Calculated properties

Crystal  Space group  Theory  Distance to the next valence band [eV]
orthorhombic Ba4AgAuO6  #63  r²SCAN  0.20
monoclinic C9H5AsS2  #14  r2SCAN+rVV10  0.00
trigonal Lu2CBr2  #164  r2SCAN+rVV10  0.00
C6H10F6N2Si  P2/c  r2SCAN+rVV10  0.00
scheelite-type sodium perrhenate  -  r²SCAN  0.00
rhombohedral Tl4Pm3YS8  #166  r2SCAN+rVV10  0.65
monoclinic K2Zn2O3  #14  r²SCAN  0.06
triclinic C16H16O3  #2  r2SCAN+rVV10  0.00
rhombohedral CaIn2ZrO6  #146  r²SCAN  0.00
tetragonal HgCdS2  #115  r2SCAN+rVV10  0.00
CsTlTiCl6  P312  r2SCAN+rVV10  0.52
triclinic Ca5Mo2N7  #2  r²SCAN  1.28